Calculated properties

Within r²SCAN, Sr2AgGa3Sn4 (P-4m2) is found to have a mean Bader basin volume (Sr) of 21.6 Å³, a mean Bader basin volume (Ag) of 25.0 Å³, a mean Bader basin volume (Ga) of 23.0 Å³ and a mean Bader basin volume (Sn) of 30.9 Å³. Within r²SCAN, FePt6Zn5 (Immm) is found to have a mean Bader basin volume (Fe) of 9.7 Å³, a mean Bader basin volume (Pt) of 18.2 Å³ and a mean Bader basin volume (Zn) of 10.1 Å³. Within r²SCAN+U, CuSe3O9 (Cc) is found to have a mean Bader basin volume (Cu) of 11.0 Å³, a mean Bader basin volume (Se) of 11.0 Å³ and a mean Bader basin volume (O) of 16.6 Å³. Within r²SCAN, MgCu2Au2 (C2/m) is found to have a mean Bader basin volume (Mg) of 5.4 Å³, a mean Bader basin volume (Cu) of 13.5 Å³ and a mean Bader basin volume (Au) of 21.5 Å³. K2CaV2O7 (P-1) was studied in r²SCAN, where its mean Bader basin volume (K) equals 19.4 Å³, its mean Bader basin volume (Ca) equals 12.3 Å³, its mean Bader basin volume (V) equals 7.6 Å³ and its mean Bader basin volume (O) equals 17.9 Å³. LiTlCeBr6 (P-31c) was studied in r²SCAN+rVV10, where its mean Bader basin volume (Li) equals 3.9 Å³, its mean Bader basin volume (Tl) equals 31.8 Å³, its mean Bader basin volume (Ce) equals 18.9 Å³ and its mean Bader basin volume (Br) equals 40.5 Å³. Fe5Pd5Pt2 (C2/m) was studied in r²SCAN, where its mean Bader basin volume (Fe) equals 10.7 Å³, its mean Bader basin volume (Pd) equals 15.9 Å³ and its mean Bader basin volume (Pt) equals 18.4 Å³. Within r²SCAN, TaMnGaC (P6_3mc) is found to have a mean Bader basin volume (Ta) of 13.4 Å³, a mean Bader basin volume (Mn) of 10.5 Å³, a mean Bader basin volume (Ga) of 18.1 Å³ and a mean Bader basin volume (C) of 10.9 Å³. BaFe2O4 (P6322) was studied in r²SCAN+U, where its mean Bader basin volume (Ba) equals 26.4 Å³, its mean Bader basin volume (Fe) equals 10.1 Å³ and its mean Bader basin volume (O) equals 16.5 Å³. Within r²SCAN+rVV10, C24H20Cl2CuN4O4 (P-1) is found to have a mean Bader basin volume (N) of 10.6 Å³, a mean Bader basin volume (H) of 5.0 Å³, a mean Bader basin volume (Cu) of 10.1 Å³, a mean Bader basin volume (C) of 9.9 Å³, a mean Bader basin volume (O) of 16.7 Å³ and a mean Bader basin volume (Cl) of 31.9 Å³. Within r²SCAN, Ca3Pt2 (R-3) is found to have a mean Bader basin volume (Ca) of 15.4 Å³ and a mean Bader basin volume (Pt) of 39.3 Å³. Cs3TiTe3 (C2/m) was studied in r²SCAN+rVV10, where its mean Bader basin volume (Cs) equals 41.6 Å³, its mean Bader basin volume (Ti) equals 13.8 Å³ and its mean Bader basin volume (Te) equals 57.4 Å³. Zr2Ga (I4/mcm) was studied in r²SCAN, where its mean Bader basin volume (Zr) equals 19.3 Å³ and its mean Bader basin volume (Ga) equals 22.4 Å³. Within r²SCAN+U, YBi2NiO6 (R3) is found to have a mean Bader basin volume (Y) of 12.5 Å³, a mean Bader basin volume (Bi) of 17.6 Å³, a mean Bader basin volume (Ni) of 9.4 Å³ and a mean Bader basin volume (O) of 13.7 Å³. CaZn2Sn2 (P4/nmm) was studied in r²SCAN, where its mean Bader basin volume (Ca) equals 16.1 Å³, its mean Bader basin volume (Zn) equals 19.4 Å³ and its mean Bader basin volume (Sn) equals 30.9 Å³. Within r²SCAN+rVV10, Ba4Rh2CuZn (P-6m2) is found to have a mean Bader basin volume (Ba) of 46.1 Å³, a mean Bader basin volume (Rh) of 29.1 Å³, a mean Bader basin volume (Cu) of 20.0 Å³ and a mean Bader basin volume (Zn) of 20.4 Å³. Mg6HgCd2 (P-62m) was studied in r²SCAN, where its mean Bader basin volume (Mg) equals 8.5 Å³, its mean Bader basin volume (Hg) equals 47.9 Å³ and its mean Bader basin volume (Cd) equals 46.5 Å³. Within r²SCAN, YPdSb (P6_3mc) is found to have a mean Bader basin volume (Y) of 15.8 Å³, a mean Bader basin volume (Pd) of 22.8 Å³ and a mean Bader basin volume (Sb) of 28.9 Å³. TaNbRu2Sb2 (Pm) was studied in r²SCAN, where its mean Bader basin volume (Ta) equals 15.8 Å³, its mean Bader basin volume (Nb) equals 15.4 Å³, its mean Bader basin volume (Ru) equals 20.1 Å³ and its mean Bader basin volume (Sb) equals 22.7 Å³. Within r²SCAN, Ag6Au (R-3m) is found to have a mean Bader basin volume (Ag) of 17.0 Å³ and a mean Bader basin volume (Au) of 20.1 Å³. PbAuO2 (P-1) was studied in r²SCAN, where its mean Bader basin volume (Pb) equals 22.7 Å³, its mean Bader basin volume (Au) equals 22.3 Å³ and its mean Bader basin volume (O) equals 12.2 Å³. C32H32Br2N4Pd (P-1) was studied in r²SCAN+rVV10, where its mean Bader basin volume (N) equals 12.3 Å³, its mean Bader basin volume (H) equals 6.6 Å³, its mean Bader basin volume (Pd) equals 21.7 Å³, its mean Bader basin volume (C) equals 10.2 Å³ and its mean Bader basin volume (Br) equals 36.2 Å³. Gd2CoSi2 (C2/m) was studied in r²SCAN, where its mean Bader basin volume (Gd) equals 18.5 Å³, its mean Bader basin volume (Co) equals 15.6 Å³ and its mean Bader basin volume (Si) equals 22.0 Å³. Within r²SCAN, HfNb2Mo2 (Cmcm) is found to have a mean Bader basin volume (Hf) of 14.9 Å³, a mean Bader basin volume (Nb) of 16.8 Å³ and a mean Bader basin volume (Mo) of 19.8 Å³.